DFT results

r2SCAN+rVV10 gives Ba$_2$Bi in I4/mmm, #139 a theoretical density of 6.04 g/cc, an energy relative to competing phases of 20 meV per atom, a cohesive energy of 3.34 eV atom⁻¹ and an electronic DOS g(E$_F$) of 0.41 per eV per atom. r2SCAN+D4 predicts that Hg$_2$AuSe$_2$F in C2/m, #12 has a theoretical density of 8.58 g/cc and an energy relative to competing phases of 58 meV per atom. r²SCAN predicts that Li$_2$Pd$_5$F$_{12}$ in Immm, #71 has a theoretical density of 5.05 g/cc, an energy relative to competing phases of 48 meV per atom and a cohesive energy of 3.53 eV atom⁻¹. r²SCAN predicts that SrTcO$_3$ in I4/mcm, #140 has a theoretical density of 6.27 g/cc, an energy relative to competing phases of -60 meV per atom and a cohesive energy of 5.74 eV atom⁻¹. r²SCAN predicts that Cu$_3$O$_4$ in Pm-3n, #223 has a theoretical density of 5.87 g/cc, a cohesive energy of 3.81 eV atom⁻¹ and an electronic DOS g(E$_F$) of 0.45 per eV per atom. Experimentally, AuCN (hexagonal, P6mm) has a density of 7.12 g/cm³. r²SCAN gives AuCN in R3m, #160 a theoretical density of 6.30 g/cc, an energy relative to competing phases of 403 meV per atom and a cohesive energy of 4.88 eV atom⁻¹. GGA-PBEsol gives ordered ZnTe$_{0.25}$S$_{0.75}$ in P-43m, #215 a theoretical density of 4.737 g/cc, an average nearest-neighbor distance of 2.378 angstrom, a lattice constant a of 5.541 angstrom, an average distance between Te and its 4 nearest neighbours of 2.546 angstrom and an average distance between S and its 4 nearest neighbours of 2.355 angstrom. As measured, CaMgSiO4 (monticellite, Pnma) has a density of 3.046 g/cm³ (298 K). r²SCAN predicts that CaMgSiO$_4$ in P-1, #2 has a theoretical density of 2.96 g/cc, an energy relative to competing phases of 57 meV per atom and a cohesive energy of 5.99 eV atom⁻¹. r2SCAN+U predicts that Ba2FeRhO6 in R-3m has a theoretical density of 6.49 g/cc and an electronic DOS g(E$_F$) of 0.20 per eV per atom. GGA-PBE gives tetragonal La5 N1 Pb1 Tl2 in I4/mcm a theoretical density of 7.75 g/cc, a cohesive energy of 4.41 eV atom⁻¹ and an electronic DOS g(E$_F$) of 0.52 per eV per atom. r²SCAN predicts that CsRhPd$_4$As$_3$ in Cmcm, #63 has a theoretical density of 8.48 g/cc, a cohesive energy of 3.90 eV atom⁻¹ and an electronic DOS g(E$_F$) of 0.481 per eV per atom. r²SCAN gives LaMn$_2$GeSi in I4mm, #107 a theoretical density of 6.09 g/cc, an energy relative to competing phases of 2 meV per atom, a cohesive energy of 4.43 eV atom⁻¹ and an electronic DOS g(E$_F$) of 0.57 per eV per atom.